{"formula": "trigonal ordered Rb0.5Na0.5ZnP", "sg": "P-3m1", "case": "sodium-site magnesium, in the growth that favours it most", "xc": "r²SCAN with HSE06 band edges", "remark": "further charges may be stable", "formation energy at the VBM for charge state +1 [eV]": -0.07, "formation energy at the VBM for charge state 0 [eV]": 1.52}
{"formula": "corundum-type Mg4Ta2O9", "case": "magnesium vacancy, site 4d at 1/3 2/3 0.02, in the growth that favours it most", "xc": "r²SCAN with HSE06 band edges", "formation energy at the VBM for charge state +2 [eV]": 3.22, "formation energy at the VBM for charge state +1 [eV]": 4.07, "formation energy at the VBM for charge state -1 [eV]": 5.78, "formation energy at the VBM for charge state -2 [eV]": 7.41}
{"formula": "rhombohedral InSiTe", "sg": "R-3m", "case": "tellurium-site iodine, in the growth that favours it most", "xc": "r²SCAN+rVV10 with HSE06 band edges", "formation energy at the VBM for charge state +1 [eV]": 0.19, "formation energy at the VBM for charge state 0 [eV]": 1.08, "formation energy at the VBM for charge state -1 [eV]": 2.31}
{"formula": "Pb4ZrTi3O12", "sg": "I4mm", "case": "Pb vacancy, in the growth that favours it most", "xc": "r²SCAN with HSE06 band edges", "remark": "further charges may be stable", "formation energy at the VBM for charge state -1 [eV]": 3.63, "formation energy at the VBM for charge state -2 [eV]": 3.72}
{"formula": "rhombohedral Sr7Hf(BO3)6", "sg": "R-3", "case": "oxygen vacancy, site 18f at 0.01 0.74 0.8, in the growth that favours it most", "xc": "r²SCAN with HSE06 band edges", "formation energy at the VBM for charge state +2 [eV]": -4.42, "formation energy at the VBM for charge state +1 [eV]": -1.45, "formation energy at the VBM for charge state 0 [eV]": 2.09, "formation energy at the VBM for charge state -1 [eV]": 7.82, "formation energy at the VBM for charge state -2 [eV]": 14.03}
{"formula": "rhombohedral Sr2CuO2Br", "sg": "R-3m", "case": "oxygen-on-bromine antisite, in the growth that favours it most", "xc": "r²SCAN with HSE06 band edges", "remark": "further charges may be stable", "formation energy at the VBM for charge state 0 [eV]": 2.54, "formation energy at the VBM for charge state -1 [eV]": 3.72}
{"formula": "post-titanite CaGe2O5", "case": "oxygen self-interstitial, in the growth that favours it most", "xc": "r²SCAN with HSE06 band edges", "remark": "further charges may be stable", "formation energy at the VBM for charge state +1 [eV]": 2.02, "formation energy at the VBM for charge state 0 [eV]": 3.33, "formation energy at the VBM for charge state -1 [eV]": 6.12, "formation energy at the VBM for charge state -2 [eV]": 9.25}
{"formula": "tetragonal ordered AlSb0.5As0.5", "sg": "P-4m2", "case": "arsenic-on-aluminum antisite, in the growth that favours it most", "xc": "r²SCAN+rVV10 with HSE06 band edges", "formation energy at the VBM for charge state +2 [eV]": 1.44, "formation energy at the VBM for charge state +1 [eV]": 1.61, "formation energy at the VBM for charge state 0 [eV]": 2.25, "formation energy at the VBM for charge state -1 [eV]": 3.92, "formation energy at the VBM for charge state -2 [eV]": 5.63}
{"formula": "hexagonal Na6MgS4", "sg": "P63mc", "case": "magnesium-site aluminum, in the growth that favours it most", "xc": "r²SCAN with HSE06 band edges", "formation energy at the VBM for charge state +1 [eV]": -2.55, "formation energy at the VBM for charge state 0 [eV]": 0.94}
{"formula": "monoclinic Rb2SrThS4", "sg": "P2/m", "case": "strontium vacancy, in the growth that favours it most", "xc": "r²SCAN+rVV10 with HSE06 band edges", "remark": "further charges may be stable", "formation energy at the VBM for charge state +4 [eV]": 0.89, "formation energy at the VBM for charge state +3 [eV]": 0.79, "formation energy at the VBM for charge state +2 [eV]": 1.02, "formation energy at the VBM for charge state +1 [eV]": 2.14, "formation energy at the VBM for charge state 0 [eV]": 2.97, "formation energy at the VBM for charge state -1 [eV]": 3.74}
{"formula": "tetragonal Sr2GaSbO6", "sg": "I4/m", "case": "gallium vacancy, in the growth that favours it most", "xc": "r²SCAN with HSE06 band edges", "formation energy at the VBM for charge state +3 [eV]": 3.11, "formation energy at the VBM for charge state +1 [eV]": 4.49, "formation energy at the VBM for charge state 0 [eV]": 5.58, "formation energy at the VBM for charge state -2 [eV]": 7.87, "formation energy at the VBM for charge state -3 [eV]": 9.40}
{"formula": "orthorhombic ordered Ba0.5Ca0.5Ga2O4", "sg": "Imm2", "case": "gallium-site cobalt, in the growth that favours it most", "xc": "r²SCAN with HSE06 band edges", "remark": "further charges may be stable", "formation energy at the VBM for charge state +2 [eV]": -1.49, "formation energy at the VBM for charge state +1 [eV]": -1.30, "formation energy at the VBM for charge state -1 [eV]": 4.04, "formation energy at the VBM for charge state -2 [eV]": 9.85}
{"formula": "BaZnAsF", "sg": "P4/nmm", "case": "Zn on Ba's site, in the growth that favours it most", "xc": "r²SCAN with HSE06 band edges", "formation energy at the VBM for charge state 0 [eV]": 2.44, "formation energy at the VBM for charge state -1 [eV]": 3.27, "formation energy at the VBM for charge state -2 [eV]": 4.21}
{"formula": "Sr5Al2Sb6", "sg": "Pnma", "case": "As on Sb's site, site 8d at 0.17 0.56 0.17, in the growth that favours it most", "xc": "r²SCAN+rVV10 with HSE06 band edges", "remark": "Its formation energy is below zero at every Fermi level, so either the crystal takes up this defect in bulk, or a competing phase that would limit it isn't listed", "formation energy at the VBM for charge state 0 [eV]": -0.13}
{"formula": "tetragonal SrAu2O4", "sg": "I41/a", "case": "hydrogen interstitial, in equilibrium with the phases into which the crystal would decompose", "xc": "r²SCAN with HSE06 band edges", "formation energy at the VBM for charge state +1 [eV]": -0.17, "formation energy at the VBM for charge state 0 [eV]": 2.23, "formation energy at the VBM for charge state -1 [eV]": 4.68}
{"formula": "cubic ordered CdTe0.875Se0.125", "sg": "F-43m", "case": "selenium-site fluorine, in the growth that favours it most", "xc": "r²SCAN+rVV10 with HSE06 band edges", "formation energy at the VBM for charge state +1 [eV]": 0.55, "formation energy at the VBM for charge state -1 [eV]": 2.80}